compound  symmetry  method  remark  result
cadmium zinc telluride CdZnTe₂  P3m1, #156  PET-OMAD-S (machine-learned potential)  -  unit-cell volume 124.3 Å³; number of formula units Z 1; volume per atom 31.07 Å³
yttrium bismuth selenide YBi₃Se₆  R-3, #148  r²SCAN+rVV10  -  conventional cell volume (hexagonal axes) 1864 Å³; number of formula units Z 6; volume per atom 31.06 Å³
La-Mg-Ag-Al compound La₂MgAg₄Al₃  P-4m2, #115  r²SCAN  -  cell volume (Z = 1) 219.7 Å³; volume per atom 21.97 Å³
hexagonal YGaO₃  P6₃cm, #185  GGA-PBEsol  -  cell volume V 366.1 Å³; number of atoms in the cell 30; volume per atom 12.20 Å³
SrCoS₂O₈  C2/m, #12  PET-OMat-S (machine-learned potential)  -  unit-cell volume 328.0 Å³; number of formula units Z 2
Cu₁₂Zn₆SnSi₅Te₁₂S₁₂  C2, #5  r²SCANh  -  unit-cell volume (Z = 2) 2133 Å³
Ti4CrMoNi2  P4/mmm  SevenNet-l3i5 (machine-learned potential)  -  unit-cell volume 114.0 Å³; number of atoms in the cell 8
titanium tungsten tantalum carbide TiWTaC₃  C2/c, #15  PET-OMat-S (machine-learned potential)  -  cell volume V (Z = 4) 255.1 Å³; volume per atom 10.63 Å³
lutetium indium oxide Lu₃InO  Pm-3m, #221  r²SCAN  -  unit cell volume (5 atoms) 99.70 Å³
lithium cerium bismuth arsenide Li₆Ce₂BiAs₃  Cm, #8  GGA-PBEsol  -  conventional cell volume 456.5 Å³; number of atoms in the cell 24
CaIrO3-type MgGeO₃  -  HSE  -  unit cell volume (Z = 4) 181.1 Å³; volume per atom 9.056 Å³
Cs₆RbSiAs₇S₁₅  P1, #1  r²SCAN  -  unit cell volume (30 atoms) 996.3 Å³
Ta-W-Ni-Os compound Ta₃W₂Ni₂Os  Pmma, #51  GGA-PBE  -  conventional cell volume 245.0 Å³; number of atoms in the cell 16
zirconium gold fluoride ZrAuF₆  Fm-3m, #225  r²SCAN  doubtful  unit cell volume (Z = 4) 618.5 Å³
calcium indium nitride CaInN  P4/nmm, #129  DFT-LDA  -  unit cell volume 103.0 Å³; number of atoms in the cell 6
Co-Fe-Sn compound Co₂FeSn₃  Cmmm, #65  SevenNet-0 (machine-learned potential)  not the ground state  unit cell volume 208.7 Å³; number of formula units Z 2
Fe-Ni compound FeNi₇  P4/mmm, #123  r²SCAN  -  cell volume 85.36 Å³; number of atoms in the cell 8; volume per atom 10.67 Å³
sodium iodide NaI  Pm-3m, #221  PW91  -  cell volume 65.24 Å³; number of atoms in the cell 2
Li-Mg-Pd compound LiMg₂Pd₂  I4/mmm, #139  r²SCAN  -  unit cell volume 159.8 Å³; number of atoms in the cell 10
Mn-Ir compound MnIr₂  Cm, #8  r²SCAN  -  volume of the unit cell (Z = 4) 168.1 Å³
Sn₂STe  P4/mmm, #123  GGA-PBE  -  cell volume V (4 atoms) 117.2 Å³
NbZrGe₂O₈  P-4m2, #115  MACE-MPA-0 (machine-learned potential)  -  unit cell volume (Z = 1) 130.3 Å³
Ca-Ag-Ga compound CaAg₂Ga₃  P6/mmm, #191  PET-MAD-S 1.6 (machine-learned potential)  -  cell volume (Z = 1) 115.3 Å³
CuInSbSe₄  Imma, #74  r²SCAN+D4  -  unit-cell volume 681.1 Å³; number of formula units Z 4